According to DFT (r2SCAN), tetragonal lutetium vanadium oxide LuVO₄ [P4/nbm, no. 125] has a lutetium electric field gradient (V_zz) of 12.5 ×10²¹ V/m², an asymmetry parameter of the electric field gradient at Lu of 0.00, a magnitude of the Lu quadrupole coupling constant of 1057 MHz, a highest nuclear quadrupole resonance frequency of lutetium of 227 MHz, a vanadium electric field gradient (V_zz) of -8.24 ×10²¹ V/m² and an asymmetry parameter of the electric field gradient at V of 0.00.
According to DFT (r2SCAN), monoclinic intermetallic La₂Y₃Rh₂ [C2/m, no. 12] (remark: metallic, and in good metals electrons carry most of the heat) has a bulk-to-shear modulus ratio of 1.98, a longitudinal speed of sound of 3.43 km/s, a S-wave velocity V_S of 1.89 km/s, a mean sound speed of 2.10 km/s, a Debye temperature of 205 K and a κ_ph,min of 0.43 W/m-K.
At the DFT (r2SCAN) level, V2Mn4GeSi [P4/mmm] shows a J_s of 1.05 T and an electron spin polarisation at ε_F of 26 %.
At the DFT (r2SCAN) level, cubic intermetallic CeMgNi₄ [F-43m, no. 216] shows a C11 of 195 GPa, a C12 of 109 GPa and a C44 of 73.1 GPa.
At the DFT (r2SCAN) level, tetragonal intermetallic Y₂HfRh₅Ga₂ [P4/mbm, no. 127] shows an yttrium electric field gradient (V_zz) of -3.95 ×10²¹ V/m², an asymmetry parameter of the electric field gradient at Y of 0.81, a hafnium electric field gradient (V_zz) of -3.29 ×10²¹ V/m², an asymmetry parameter of the electric field gradient at Hf of 0.00, a magnitude of the Hf quadrupole coupling constant of 268 MHz and a highest nuclear quadrupole resonance frequency of hafnium of 57.5 MHz.
At the DFT (r2SCAN) level, cubic Fr₂RbCmF₆ [Fm-3m, no. 225] shows an effective density of states at the valence band edge at 300 K of 5.1e+21 per cm³, a ΔE to next VB (same spin) of 0.00 eV and an energy distance to the opposite-spin VBM of 2.73 eV.
At the r2SCAN+rVV10 level, tetragonal KAlF₄(001) grown on tetragonal Zr₃GeO₈(001) shows a separation work of 0.283 J/m^2, a shortest interatomic distance across the interface of 2.82 Å and an interface dipole barrier of -0.844 eV.
According to r2SCAN+rVV10 and r2SCAN, monoclinic Zn₂Sn₂SbP₃ [C2, no. 5] has a centre of the most intense infrared absorption band of 314 cm⁻¹, a maximum IR mode intensity of 550 km/mol, a ΣI_IR of 2116 km/mol and a highest infrared-active longitudinal optical mode frequency of 347 cm⁻¹.
According to HSE06+SOC, electrons in the conduction band of orthorhombic Ba₄AsPO [Cmcm, no. 63] has a max. power factor/τ (T = 300 K) of 2.5 ×10¹⁰ W/(m K² s), a max. power factor/τ (T = 600 K) of 6.8 ×10¹⁰ W/(m K² s) and a max. power factor/τ (T = 900 K) of 12 ×10¹⁰ W/(m K² s).
According to r2SCAN+U+rVV10, orthorhombic CoMoPoO₆ [P2₁2₁2, no. 18] has an electron effective mass along a of 1.0 m_e, a conduction-band effective mass along b of 1.2 m_e and an effective electron mass in the c direction of 10 m_e.
According to DFT (PBEsol), bcc V (+2% biaxial strain in the (111) plane, other dimensions held) has a density of states within about 0.2 eV of the Fermi energy of 1.815 states/eV per atom, a ⟨v_F⟩ of 3.893 10⁵ m/s, an E_strained − E_unstrained of 12.12 meV atom⁻¹ and an average in-plane normal stress (+ tensile, − compressive) of 7.314 GPa.
According to r2SCAN+U, monoclinic calcium manganese oxide CaMn₂O₆ [C2/m, no. 12] has a maximum sphere-projected spin moment of 2.42 μB.
At the GW (G0W0@r2SCAN) level, tetragonal potassium sodium manganese chloride K₂NaMnCl₆ [I4/m, no. 87] shows a theoretical E_LUMO − E_HOMO of 2.876 eV.
According to r2SCAN with HSE06 band edges, the point defect Scᵢ in orthorhombic strontium scandium sulfide SrSc₂S₄ [Pnma, no. 62] (in the growth that favours it most) (remark: further charges may be stable) has an E_f(q = +3, E_F = E_VBM) of -2.03 eV, an E_f(q = +2, E_F = E_VBM) of -0.58 eV and an E_f(q = +1, E_F = E_VBM) of 1.49 eV.
At the DFT (r2SCAN) level, Ti4Co5Al [P4/mmm] shows a C11 of 279 GPa, a C12 of 106 GPa, a C13 of 104 GPa, a C33 of 286 GPa, a C44 of 100 GPa and a C66 of 104 GPa.
According to hybrid DFT (HSE06), CrB-type NbB (+1.6% biaxial strain in the (001) plane, other dimensions held) has a wavenumber of the lowest-lying optical phonon at the Brillouin zone centre (negative if imaginary) of 201.5 cm⁻¹.